Simulation summary

Within r²SCAN+U, rhombohedral Sr₄CrRe₂O₁₂ (R3̄m) is found to have a ΔE_hull of 0.0 meV per atom, a density of states at the Fermi energy of 0.20 per eV per atom, a bare Sommerfeld coefficient of 8.9 mJ/(mol K²), a volumetric mass density of 6.87 g/cm3 and a DFT+SOC formation energy of -2.667 eV/atom.

Within r2SCAN, monoclinic LiY₅S₆ (C2/m) is found to have a ΔE_hull of 3 meV per atom, an energy of cohesion of 5.56 eV/atom, a density of states at the Fermi energy of 0.35 per eV per atom, a bare Sommerfeld coefficient of 10.0 mJ/(mol K²) and a volumetric mass density of 4.29 g/cm3.

Within r2SCAN, tetragonal MnPd₅Zn₂ (I4/mmm) is found to have a ΔE_hull of 1 meV per atom, an energy of cohesion of 3.84 eV/atom, a density of states at the Fermi energy of 0.20 per eV per atom, a bare Sommerfeld coefficient of 3.84 mJ/(mol K²) and a volumetric mass density of 10.33 g/cm3.

Within r2SCAN, orthorhombic Y₃GaC₃ (Pmma) is found to have a ΔE_hull of 6 meV per atom, an energy of cohesion of 5.98 eV/atom, a density of states at the Fermi energy of 0.30 per eV per atom, a bare Sommerfeld coefficient of 4.97 mJ/(mol K²) and a volumetric mass density of 4.98 g/cm3.

Within r2SCAN, hexagonal ErRh₃B₂ (P6/mmm) is found to have a ΔE_hull of 0.0 meV per atom, a density of states at the Fermi energy of 0.36 per eV per atom, a bare Sommerfeld coefficient of 5.10 mJ/(mol K²) and a volumetric mass density of 10.65 g/cm3.

hexagonal ZrIrAl (P6̄2m) was studied in r2SCAN, where its ΔE_hull equals 19 meV per atom, its energy of cohesion equals 6.47 eV/atom, its density of states at the Fermi energy equals 0.57 per eV per atom, its bare Sommerfeld coefficient equals 4.05 mJ/(mol K²), its volumetric mass density equals 9.91 g/cm3 and its DFT+SOC formation energy equals -1.003 eV/atom.

Within r2SCAN, rhombohedral Ca₃Y₅Se₈ (R3̄m) is found to have a ΔE_hull of 17 meV per atom, an energy of cohesion of 5.06 eV/atom, a density of states at the Fermi energy of 0.33 per eV per atom, a bare Sommerfeld coefficient of 12.3 mJ/(mol K²) and a volumetric mass density of 5.07 g/cm3.

hexagonal titanium arsenide (TiAs) (P6₃/mmc) was studied in r2SCAN, where its ΔE_hull equals 0.0 meV per atom, its energy of cohesion equals 4.84 eV/atom, its density of states at the Fermi energy equals 0.47 per eV per atom, its bare Sommerfeld coefficient equals 2.20 mJ/(mol K²) and its volumetric mass density equals 5.90 g/cm3.